DFT (r2SCAN) predicts that Mn4CoNi3Ge4 (No. 6) has a cell volume V (12 atoms) of 159.5 Å³.
DFT-PBEsol predicts that AgAlSe2 (P3m1) has a unit cell volume (Z = 1) of 83.46 Å³.